Computed values

Cu2SnCl6 in R-3 was studied in DFT-HSE06, where its M_tot per f.u. equals 0.00 Bohr magnetons.
trigonal SrMg2N2 in P-3m1, #164 was studied in r²SCAN+rVV10, where its total spin moment per formula unit equals 0.00 μB.
Within DFT-r2SCAN, hexagonal Sc5Pt9Si7 in P-6, #174 is found to have a total spin moment per formula unit of 0.00 μB.
Within AM05, cubic HfRhCoGa in F-43m, #216 (remark: other calculations of this phase find no net moment) is found to have a total spin moment per formula unit of 0.79 μB.
orthorhombic FeSnSe2 in Pmmn, #59 was studied in DFT-r2SCAN, where its M_tot per f.u. equals 0.00 Bohr magnetons.
delta-UO3 was studied in r²SCAN+rVV10, where its net moment per formula unit equals 0.00 μB.
Na3SeF in P4/mbm was studied in DFT-r2SCAN, where its total spin moment equals 0.00 μB per formula unit.
Within r²SCAN+D4, trigonal Li4AlH3O2 in P-3m1, #164 is found to have a total magnetization of 0.00 μB per formula unit.
Within HSEsol, monoclinic NaAgSiS3 in Cc, #9 is found to have a total spin moment of 0.00 μB per formula unit.
Within r²SCAN+rVV10, monoclinic LaCCl in C2/m, #12 is found to have a total magnetization of 0.00 μB per formula unit.
tetragonal CoPtNi in I4mm, #107 was studied in DFT-PBEsol, where its net magnetic moment equals 2.92 μB/formula unit.
monoclinic Ni14Mn3Fe6Si7O40 in Cm, #8 was studied in DFT-r2SCAN, where its net magnetic moment equals 41.83 μB per formula unit.